MnRh₂O₆ in #136 by r²SCAN+U → saturation magnetization 0.13 T, spin polarization at the Fermi level 21 %
RbHgSiTe₃ in #12 by r²SCAN+rVV10 → E_form -0.5 eV/atom
CoNi₂AuN in #123 by DFT-r2SCAN → Fermi-level density of states 0.50 per eV per atom
double perovskite Cs₂NaHoCl₆ by DFT-HSE06 (remark: 4f levels left out) → calculated direct gap E_g^dir 6.66 eV